gadolinium aluminate perovskite (space group Pnma, No. 62), (100) face, outermost layer 2 O, subsurface Gd, Al2O2, Gd, 2 O, 2 O, Gd and Al2O / r2SCAN meta-GGA / outward shift δz of outer O atoms with respect to mid-slab -0.20 angstrom
TaZn3Ga3 (space group R-3m, No. 166) / r2SCAN meta-GGA / formation enthalpy -0.1 eV/atom
a-Ti3Si2 / r2SCAN meta-GGA (remark: a learned potential made the glass) / ρKG(300 K) 213 μΩ-cm
LiAgCu2Cl4 (space group I-42m, No. 121) / r2SCAN + spin-orbit coupling / band gap Eg including spin-orbit coupling (r2SCAN) 1.33 eV